r2SCAN meta-GGA gives TiRhPd [P63/mmc] an average Bader volume per Ti atom of 9.3 Å3, an average Bader volume per Rh atom of 18.0 Å3 and an average Bader volume per Pd atom of 16.7 Å3.

r2SCAN+D4 gives CsNaPH [P3m1] (at 1 GPa) a lowest q = 0 optical phonon frequency ν_opt (minus sign if imaginary) of 95.26 1/cm, an average high-frequency dielectric constant of 4.268 and a long-wavelength index of refraction (isotropic average) of 2.066.

r2SCAN meta-GGA gives GeSi3C3Sn [Amm2] an electronic density of states near the Fermi level (within about 0.2 eV) of 0.079 states/eV per atom.

r2SCAN+U predicts that Rh2Ni12O15 [C2/m] has a formation enthalpy of -1.14 eV per atom.

r2SCAN+rVV10 predicts that Bi3SeS3 [P21/m] has a (ρλ)_max (worst transport axis) of 286 ×10⁻¹⁶ Ω m².

r2SCAN+rVV10 predicts that an Im-3m V(110)/P4/nmm AgLaOS(102) stack (remark: this method failed a lab check: work of separation) has an interface separation energy of 2.57 J/m2.

r2SCAN+rVV10 predicts that ZrCeBa3S6 [R-3c] (for T = 600 K) has a cubic anharmonicity of the forces at classical thermal amplitudes as a percentage of the harmonic term of 24, a percentage of the inverse lifetime of heat-carrying phonons due to four-phonon collisions of 9 and a percentage of lattice thermal conductivity from wave-like tunnelling of 19.

r2SCAN with spin-orbit coupling gives AlCdSbTe [R3m] a r2SCAN valence-band split-off energy of 0.726 eV, a VBM spin splitting (r2SCAN) of 0.000 meV, a VBM k-linear spin-splitting strength (r2SCAN+SOC) of 0.02 eV Å, a Rashba-like share of the spin pattern at the top of the valence band (r2SCAN meta-GGA) of 0.00 % and a r²SCAN spin-splitting energy ΔE at the CBM of 0.000 meV.

r2SCAN+rVV10 predicts that TlAuTc2O8 [C2/m] has a formation enthalpy of -1.19 eV per atom.

PET-MAD-S 1.6 (machine-learned potential) gives BeK2Rb2As2 [R-3m] a GH of 6.04 GPa, a Hill-averaged Young's modulus of 16.19 GPa, an elastic stiffness constant C11 of 30.30 GPa, an elastic stiffness constant C12 of 11.83 GPa, an elastic stiffness constant C13 of 9.12 GPa and an elastic stiffness constant C33 of 31.86 GPa.

HSE06+D3 predicts that PdN2F14 [I4/m] (+4.5% equibiaxial strain in (001)) has a mean atomic volume of 13.5 Å3/atom.

r2SCAN meta-GGA predicts that TaPbS3 [Pnma] has a magnetic moment of 0.00 μ_B/atom.

HSE12s gives Al2In [R-3m] a lowest q = 0 optical phonon frequency ν_opt (minus sign if imaginary) of 145.5 1/cm.

r2SCAN meta-GGA predicts that BaBe2As2O8 [P-3m1] has an absolute value of the nuclear quadrupole coupling constant of beryllium of 0.097 MHz, a max. NQR freq. (Be) of 0.048 MHz, an electric field gradient Vzz at As of -1.11 ×10²¹ V/m², an asymmetry parameter of the electric field gradient at As of 0.00, an absolute value of the nuclear quadrupole coupling constant of arsenic of 8.34 MHz and a max. NQR freq. (As) of 4.17 MHz.

r2SCAN meta-GGA gives Sr4Au9Ga13 [P-6m2] a g(EF) of 0.36 per eV per atom.

In experiments on Gd (P63/mmc), the saturation magnetisation is 2.63 T (0 K). r2SCAN meta-GGA gives hcp Gd [P63/mmc] a magnetization of 2.73 T and a P(EF) of 22 %.

r2SCAN+rVV10 predicts that an Imma BaAg2(011)/P63/mmc Al5C3N(0001) stack has a smallest cross-interface atomic separation of 2.77 Å and an interface dipole of -0.452 eV.

r2SCAN with HSE06 band edges gives interstitial O in monoclinic ZrO2 [P21/c] (in the growth that favours it most) a charge-state +2 formation energy (EF at the VB maximum) of 0.75 eV, a charge-state +1 formation energy (EF at the VB maximum) of 1.59 eV, a charge-state -1 formation energy (EF at the VB maximum) of 5.28 eV and a charge-state -2 formation energy (EF at the VB maximum) of 7.38 eV.

r2SCAN meta-GGA predicts that BaSr4Zn [P4/mmm] has a formation enthalpy of -0.04 eV per atom.

As measured, Rb2S (Fm-3m) has a cohesive energy of 2.75 eV per atom (heats of formation) and a density of 2912 kg/m³ (298 K). r2SCAN+rVV10 gives Rb2S [Pnma] a formation energy relative to the convex hull of 0.0 meV/atom, a cohesion energy of 2.81 eV per atom and a calculated density of 3.30 g/cm³.

PET-OMat-S (machine-learned potential) predicts that Al2Ga3P2Sb3 [Cm] has a GH of 34.28 GPa, a Hill-averaged Young's modulus of 85.43 GPa, a Poisson's ratio (Hill) of 0.246, a Vickers hardness (empirical model) of 5.176 GPa, a polycrystalline longitudinal sound velocity of 4.797 km s⁻¹ and a polycrystalline transverse sound velocity of 2.783 km s⁻¹.

r2SCAN meta-GGA gives In4Pt [Pm-3m] (in the unit cell of CoIn4) an electronic density of states near the Fermi level (within about 0.2 eV) of 0.425 states/eV per atom.

r2SCAN meta-GGA gives Rh3YB2 [P6/mmm] a ħω_ph at 50% of cumulative ρ(77 K) of 9.5 meV.

r2SCAN+SOC gives hole transport in ZnNdSbO [P4/nmm] (remark: The undoped crystal's own electrons and holes change the coefficient by 10 μV/K or more up to 10¹⁸ per cm³ at 300 K, up to 10¹⁹ at 600 K and up to 10²⁰ at 900 K, and the second set's often at heavier doping and lower temperature too. Those values, of which some even have their sign reversed, hang on the gap, and on giving electrons and holes the same relaxation time. r2SCAN usually makes a gap too narrow. In the DFT code and without spin-orbit coupling, HSE06 gives these bands a gap of 0.83 eV) a Seebeck coefficient (1e+18 cm⁻³ doping, 600 K) of -20 uV/K, a Seebeck coefficient (1e+19 cm⁻³ doping, 600 K) of 283 uV/K, a Seebeck coefficient (1e+20 cm⁻³ doping, 600 K) of 200 uV/K and a Seebeck coefficient (1e+21 cm⁻³ doping, 600 K) of 79 uV/K.